First-principles data

## CaMg30FeO32 (No. 123)
r2SCAN+U results
separation of the two highest valence bands in the VBM spin channel: 2.05 eV
separation of the valence-band edges of the two spin channels: 0.64 eV

## Na2Ni2FeO6 (C2/m)
r2SCAN+U results
energy above the ground-state hull: 28 meV atom⁻¹
density: 4.41 g/cm³

## Li2ZnSnTe4 (No. 121)
HSE06+D3 results
heat of formation: -0.6 eV per atom

## LiBaGe2 (No. 62)
HSE06+SOC results
intrinsic carrier conc. (T = 300 K): 2.1e+21 cm⁻³
intrinsic carrier conc. (T = 600 K): 2.1e+21 cm⁻³
intrinsic carrier conc. (T = 900 K): 2.2e+21 cm⁻³

## Mg12In3Sn (No. 123)
r2SCAN results
hyperbolic spectral bandwidth Δ(ħω): 0.00 eV
mean imaginary part of the interband dielectric function from 800 to 2500 nm: 40

## La2Co2Sn2C (No. 12)
r2SCAN results
electric field gradient V_zz at La: -5.17 ×10²¹ V/m²
η_Q(La): 0.95
La quadrupolar coupling constant C_Q (absolute value): 25.8 MHz
highest La NQR frequency: 4.98 MHz
electric field gradient V_zz at Co: 4.45 ×10²¹ V/m²
η_Q(Co): 0.23

## Ca2Cu3AuGe4 (No. 115)
r2SCAN results
compression modulus: 87 GPa

## Ca2ZrMnO6 (Fm-3m)
HSE06+BSE results
remark: not the ground state
ground-state direct-exciton binding energy: 0.971 eV
refractive index at 589 nm including excitonic effects: 2.280